First-principles data

| Crystal | Space group | Case | Theory | Theoretical bandgap energy [eV] | measured |
|---|---|---|---|---|---|
| LiAgRuH6 | P-6m2 | on the lattice of LiInRuH6 | HSEsol+SOC | 0.00 | - |
| Hg3UCl6 | C2/c, No. 15 | - | hybrid DFT (HSE06) | 0.00 | - |
| AgCu | R-3m, No. 166 | under uniaxial strain of +1.5% in the [0001] direction | hybrid DFT (HSE06) | 0.00 | - |
| MgMo2O4 | Fd-3m | - | GW (G0W0@r²SCAN) | 2.29 | - |
| CsCuS6 | P-1, No. 2 | cell and ions relaxed in r2SCAN+rVV10 | LC-ωPBE | 6.82 | band gap = 2.2 eV |
| YCu11Al | C2/m, No. 12 | - | DFT (r2SCAN) | 0.00 | - |
| Sr2ScAuO6 | Fm-3m, No. 225 | - | vdW-DF | 1.48 | - |
| Cs3Cd2MnF9 | P-3m1, No. 164 | - | hybrid DFT (HSE06) | 3.97 | - |
| TiCrCo | Imma, No. 74 | - | DFT (r2SCAN) | 0.00 | - |
| C11H15NO4 | P21, No. 4 | - | hybrid DFT (HSE06) | 4.47 | - |
| Ni3PtCu4 | P2/m, No. 10 | - | PBEsol+DMFT | 0.00 | - |
| KNa2MnS4 | I-42m | - | hybrid DFT (HSE06) | 1.79 | - |
| LaCoH6 | R-3m, No. 166 | - | r²SCAN0 | 4.21 | - |
| PbC2N2S2 | P-1, No. 2 | - | hybrid DFT (HSE06) | 3.68 | - |
| RaGaAtO6 | P312 | - | hybrid DFT (HSE06) | 2.58 | - |
| La6ZnIn | I4/mmm, No. 139 | (100) slab, 5.3 Å thick film | hybrid DFT (HSE06) | 0.00 | - |